r2SCAN predicts that YAu3 (space group P63/mmc) has an electrons per atom (filled shells, Y 4d) of 2.1, a band centre from the Fermi level (filled shells, Y 4d) of -3.20 eV, an electrons per atom (filled shells, Au 5d) of 9.7 and a band centre from the Fermi level (filled shells, Au 5d) of -4.61 eV. r2SCAN+rVV10 shifted to the HSE06 gap gives ordered K0.25Li0.75CaCl3 (space group #204) an onset of direct absorption at 10 per μm of 7.41 eV, a direct absorption at 589 nm of 0.00 per μm and an efficiency of an ideal solar cell 0.5 μm thick by direct absorption of 0.0 %.